| Formula | Symmetry | Functional | Vibrational entropy S_vib at T = 50 K [J/(mol K)] | Vibrational entropy S_vib at T = 100 K [J/(mol K)] | Vibrational entropy S_vib at T = 200 K [J/(mol K)] | Vibrational entropy S_vib at T = 298 K [J/(mol K)] | Vibrational entropy S_vib at T = 600 K [J/(mol K)] | Vibrational entropy S_vib at T = 1000 K [J/(mol K)] |
|---|---|---|---|---|---|---|---|---|
| ZnZr2 | I4/mmm | r²SCAN | 13.5 | 42.0 | 85.2 | 113.4 | 164.7 | 202.5 |
| In2TiO5 | Cmcm | r²SCAN | 10.4 | 40.0 | 106.4 | 162.4 | 283.2 | 380.0 |
| Be12Ti | I4/mmm | r²SCAN | 1 | 10 | 62 | 130 | 306 | 459 |
| VTi2MgO6 | R3 | r2SCAN+U | 3 | 23 | 89 | 155 | 303 | 424 |
| Pd2SrP2 | I4/mmm | r²SCAN | 23.0 | 66.5 | 133.5 | 178.5 | 263.0 | 326.0 |
| MoSc2O6 | P42/mnm | r²SCAN | 7.2 | 32.4 | 99.0 | 159.3 | 293.4 | 402.3 |
| InCd2AgS4 | Cm | r2SCAN+rVV10 | 61.6 | 128.8 | 231.2 | 301.6 | 436.0 | 536.8 |
| CrInO3 | Pnma | r2SCAN+U | 5.0 | 20.5 | 57.0 | 90.5 | 165.0 | 225.5 |